First-principles data

- BiInSe3 (R3m), at 300 K: r2SCAN+rVV10 phonon frequency below which 50% of the heat is carried for a grain size of 100 nm 37 cm^-1, phonon frequency below which 90% of the heat is carried for a grain size of 100 nm 104 cm^-1
- orthorhombic MgGaF5 (P212121), T = 600 K: r²SCAN phonon frequency below which 50% of the heat is carried for a grain size of 100 nm 66 cm^-1, phonon frequency below which 90% of the heat is carried for a grain size of 100 nm 189 cm^-1
- monoclinic CuMgCoF6 (C2/c), T = 300 K: r2SCAN+U phonon frequency below which 50% of the heat is carried for a grain size of 100 nm 83 cm^-1, phonon frequency below which 90% of the heat is carried for a grain size of 100 nm 234 cm^-1
- rhombohedral NiPtO3 (R-3), T = 300 K: r2SCAN+U phonon frequency below which 50% of the heat is carried for a grain size of 100 nm 94 cm^-1, phonon frequency below which 90% of the heat is carried for a grain size of 100 nm 192 cm^-1